Simulation summary

Compound, Symmetry, Functional, L* value, Color coordinate a*, Yellowness (b*), C*ab
Ta2NiAs, Amm2, DFT-r2SCAN, 77, -1, 4, 4
orthorhombic La5IrAg2, #55, DFT-r2SCAN, 80, 0.00, 18, 18
rhombohedral Ca2Pd3As, #166, DFT-r2SCAN, 80, -1, 2, 2
tetragonal SrCa3Zn4, #123, DFT-r2SCAN, 80, -5, -1, 5
tetragonal Sc2Ir4GaSi3, #115, DFT-r2SCAN, 75, 2, -2, 3
rhombohedral Pt2Cu3, #166, DFT-r2SCAN, 86, 1, 8, 8
tetragonal VFe3Ni4, #139, DFT-r2SCAN, 85, 0.00, 4, 4
tetragonal Sc2CuGe2, #127, DFT-r2SCAN, 74, -2, 2, 3